r2SCAN meta-GGA predicts that tetragonal Zr2WIn (P4/mmm) has a volume per atom of 20.5 A^3/atom. r2SCAN meta-GGA predicts that orthorhombic Hf6Fe5Zn (Immm) has an average Bader charge of Hf of 1.26 e, an average Bader charge of Fe of -1.32 e and an average Bader charge of Zn of -0.94 e. HSE06 hybrid DFT gives monoclinic Ba3IrO6 (C2/m) a high-frequency dielectric constant of 4.78, a RI of 2.19, a linear birefringence of 0.058, a sub-gap reflectivity R of 0.138 and an electronic polarisability of 22.4 Å³ per formula unit. r2SCAN+rVV10 gives a-Sn0.46In0.24Ge0.22Al0.08O1.84 (remark: a learned potential made the glass; this method failed its lab check; its conductivities tend to be low) an Allen–Feldman κ at 600 K of 0.840 W/mK. r2SCAN+U gives orthorhombic potassium manganate (Pnma) (remark: the magnetic order is undecided) a net magnetization of 0.14 Bohr magnetons per atom. r2SCAN meta-GGA predicts that Nb2Ru5AlSi2 (P4/mbm) has a worst-axis ρ0λ of 73.8 ×10⁻¹⁶ Ω m². HSE06 hybrid DFT gives monoclinic ordered TlSi0.25Ge0.75P (Cm) (in the Al4SiGe3P4 lattice) a calculated direct band gap of 0.754 eV. r2SCAN+rVV10 gives triclinic In2SiS3 (P-1) an indium 5s occupation number per atom of 1.8, an In 5s-band center vs. VBM (occupied states) of -3.14 eV, an indium 5p occupation number per atom of 1.1, a silicon 3p occupation number per atom of 2.2, a sulfur 3p occupation number per atom of 4.6 and a S 3p-band center vs. VBM (occupied states) of -3.45 eV. HSE06 + SOC gives monoclinic AgGaTeS (Cc) a thermoelectric power of the undoped crystal at 900 K of -638 uV/K. r2SCAN meta-GGA predicts that the 155Gd Mössbauer spectrum of Sr3GdRhO6 (R-3c) has a Gd isomer shift relative to the SmPd3 source of 0.44 mm/s, an e²qQ for Gd of -15.76 mm/s, a main component Vzz of the EFG tensor at Gd of -35.8 ×10²¹ V/m² and an asymmetry parameter of the electric field gradient at Gd of 0.00. r2SCAN meta-GGA gives orthorhombic CuGe3P4 (Pmn21) an elastic constant C11 of 157 GPa, an elastic constant C12 of 62.7 GPa, an elastic constant C13 of 56.6 GPa, an elastic constant C22 of 133 GPa, an elastic constant C23 of 31.5 GPa and an elastic constant C33 of 162 GPa. DFT (PBEsol) gives cubic Ag3SbO4 (P-43n) (uniaxial [110] strain of +2%) a lowest Γ-point phonon frequency excluding acoustic modes (imaginary reported as negative) of 23.93 1/cm. r2SCAN meta-GGA predicts that hexagonal ordered Ba0.5Sr0.5Au2 (P6/mmm) has a lattice constant a of 4.796 angstrom, a lattice parameter c of 8.088 angstrom, a density ρ of 10.44 g cm⁻³ and an average nearest-neighbor distance ⟨dNN⟩ of 2.990 angstrom. r2SCAN meta-GGA predicts that SrCa6La (C2/m) has a mean La spin magnetic moment including the spin polarization it induces of 2.73 μ_B. r2SCAN meta-GGA gives a sheet of NbAsSe5 a DOS within ~0.4 eV of EF of 0.331 states/eV per atom. r2SCAN with HSE06 band edges gives crystalline HfZrN2 on amorphous ZrO2 (remark: a learned potential made the glass; doubtful) a hole barrier height of 4.292 eV.